Computed values

| compound | symmetry | method | remark | result |
|---|---|---|---|---|
| CrSnGe | I4mm | PET-OMat-S (machine-learned potential) | - | volume of the unit cell (Z = 2) 99.14 Å³; volume per atom 16.52 Å³ |
| AcThPSe<sub>3</sub> | #11 | r2SCAN+rVV10 | - | cell volume (12 atoms) 308.3 Å³ |
| ZrTiPd<sub>2</sub>Si<sub>2</sub> | #82 | r²SCAN | - | conventional cell volume 436.7 Å³; number of formula units Z 4 |
| Cs<sub>2</sub>RbAg<sub>3</sub>Bi<sub>2</sub> | #166 | r2SCAN+rVV10 | - | unit cell volume (hexagonal axes, 24 atoms) 879.1 Å³ |
| HfTe | #187 | MACE-MPA-0 (machine-learned potential) | - | volume of the unit cell 46.12 Å³; number of atoms in the cell 2 |
| In<sub>6</sub>P<sub>5</sub>As | #156 | MACE-MPA-0 (machine-learned potential) | - | conventional cell volume (Z = 1) 326.0 Å³; volume per atom 27.17 Å³ |
| GeI | #164 | r2SCAN+rVV10 | - | cell volume 134.4 Å³; number of atoms in the cell 4 |
| CoNi2Ga2Ge | P212121 | r²SCAN | - | cell volume V 293.5 Å³; number of atoms in the cell 24 |
| SbNbBi2F2 | P-6m2 | PBE+D3(BJ) | - | unit cell volume 122.9 Å³; number of atoms in the cell 6 |
| Na<sub>2</sub>SnAs<sub>2</sub> | #72 | PBEsol | - | volume of the unit cell 558.2 Å³; number of atoms in the cell 20 |
| Ge4S2SeTe | Pm | rVV10 | - | volume of the unit cell 200.2 Å³; number of formula units Z 1 |
| Be2Nb2O7 | P-1 | r²SCAN | - | unit cell volume (11 atoms) 114.9 Å³; volume per atom 10.45 Å³ |
| ScGaO<sub>3</sub> | #148 | MACE-MPA-0+D3(BJ) (machine-learned potential) | - | conventional cell volume (hexagonal axes, 30 atoms) 348.3 Å³ |
| trigonal Li<sub>2</sub>ZrF<sub>6</sub> | - | HSE06 | - | cell volume V (9 atoms) 100.5 Å³; volume per atom 11.17 Å³ |
| Zr<sub>4</sub>Pd<sub>5</sub>In | #123 | r²SCAN | - | cell volume (Z = 1) 185.1 Å³ |
| BiCu<sub>3</sub>O<sub>2</sub>(SeO<sub>3</sub>)<sub>2</sub>Cl | #59 | RPBE | - | unit cell volume (30 atoms) 507.9 Å³ |
| Zn3AsS2 | Imm2 | r²SCAN | - | cell volume 243.6 Å³; number of atoms in the cell 12 |
| Mn<sub>2</sub>Pd<sub>4</sub>InP | #166 | PBEsol | - | volume of the unit cell (hexagonal axes, 24 atoms) 354.0 Å³; volume per atom 14.75 Å³ |
| Cd7S3Te4 | R3m | PBEsol | - | conventional cell volume (hexagonal axes, 42 atoms) 1261 Å³; volume per atom 30.03 Å³ |
| Mn<sub>2</sub>Co<sub>3</sub>Si | #65 | SevenNet-l3i5 (machine-learned potential) | - | volume of the unit cell (24 atoms) 270.8 Å³ |
| La<sub>2</sub>MnIr<sub>4</sub>As<sub>3</sub> | #115 | r²SCAN | not the ground state; doubtful | unit cell volume (10 atoms) 185.3 Å³; volume per atom 18.53 Å³ |
| Rh<sub>2</sub>PdZn<sub>9</sub> | #123 | r²SCAN | - | unit-cell volume 163.2 Å³; number of atoms in the cell 12 |
| BaZnGa | #194 | HSEsol | - | conventional cell volume (Z = 2) 169.9 Å³ |
| Cu<sub>2</sub>GeS<sub>2</sub>Se | #44 | PET-OMAD-S (machine-learned potential) | - | unit cell volume 227.1 Å³; number of formula units Z 2 |